First-principles data

Within MACE-MPA-0 (machine-learned potential), SbTaO₄ (space group No. 30) is found to have a cell volume V (Z = 2) of 168.1 Å³.

Ga₆P₂As₃Sb (space group No. 156) was studied in GFN1-xTB (tight binding), where its cell volume V (Z = 1) equals 290.8 Å³ and its volume per atom equals 24.24 Å³.

Within DFT-PBE, ScMg2TaS6 (space group Fm-3m) is found to have a cell volume V (40 atoms) of 916.7 Å³ and a volume per atom of 22.92 Å³.

Within r2SCAN+rVV10, Rb5PdAs2 (space group P63/mmc) is found to have a cell volume V of 590.2 Å³ and a number of formula units Z of 2.